Computed values

Crystal; Space group; Method; Unit-cell volume [Å³]; Number of atoms in the cell
Mg2CdO3; P-3m1; LDA; 61.27; 6